Computed values

- FrAgAu2S2 (space group C2/m): r²SCAN+rVV10 Bader partial charge averaged over Fr sites 0.83 e, Bader partial charge averaged over Ag sites 0.32 e, Bader partial charge averaged over Au sites -0.01 e, Bader partial charge averaged over S sites -0.56 e
- PtRhRuTa (space group Pmmm, orthorhombic): r²SCAN Bader partial charge averaged over Ta sites 1.63 e, Bader partial charge averaged over Ru sites -0.27 e, Bader partial charge averaged over Rh sites -0.44 e, Bader partial charge averaged over Pt sites -0.93 e
- Ba5ScSe6 (space group C2/m): r²SCAN+rVV10 Bader partial charge averaged over Ba sites 1.37 e, Bader partial charge averaged over Sc sites 1.78 e, Bader partial charge averaged over Se sites -1.44 e
- Al₆GaTi₂ (space group C2/m, monoclinic): r²SCAN Bader partial charge averaged over Ti sites 0.95 e, Bader partial charge averaged over Ga sites -1.01 e, Bader partial charge averaged over Al sites -0.15 e
- AuCd₃ (space group P6₃cm, hexagonal): r²SCAN Bader partial charge averaged over Au sites -0.88 e, Bader partial charge averaged over Cd sites 0.29 e
- Fe₂NaO₁₂P₃Zn (space group P2₁2₁2₁, orthorhombic): r²SCAN+U Bader partial charge averaged over Na sites 0.91 e, Bader partial charge averaged over Zn sites 1.43 e, Bader partial charge averaged over Fe sites 2.01 e, Bader partial charge averaged over P sites 3.89 e, Bader partial charge averaged over O sites -1.50 e
- Au₆Y₂Zr (space group C2/m, monoclinic): r²SCAN Bader partial charge averaged over Y sites 1.80 e, Bader partial charge averaged over Zr sites 1.80 e, Bader partial charge averaged over Au sites -0.90 e
- Cu₄SnSr (space group F4̄3m, cubic): r²SCAN Bader partial charge averaged over Sr sites 1.25 e, Bader partial charge averaged over Cu sites -0.23 e, Bader partial charge averaged over Sn sites -0.31 e
- CaMnO₂ (space group Pmmn, orthorhombic): r²SCAN+U Bader partial charge averaged over Ca sites 1.52 e, Bader partial charge averaged over Mn sites 1.46 e, Bader partial charge averaged over O sites -1.49 e
- LiMn(CO3)2 (space group P-1): r²SCAN+U Bader partial charge averaged over Li sites 0.92 e, Bader partial charge averaged over Mn sites 1.92 e, Bader partial charge averaged over C sites 2.39 e, Bader partial charge averaged over O sites -1.27 e
- AgScSrTe₃ (space group Cmcm, orthorhombic): r²SCAN+rVV10 Bader partial charge averaged over Ag sites -0.03 e, Bader partial charge averaged over Sr sites 1.49 e, Bader partial charge averaged over Sc sites 1.71 e, Bader partial charge averaged over Te sites -1.06 e
- H₇MoRb₃ (space group Fmm2, orthorhombic): r²SCAN Bader partial charge averaged over Rb sites 0.81 e, Bader partial charge averaged over Mo sites 1.35 e, Bader partial charge averaged over H sites -0.54 e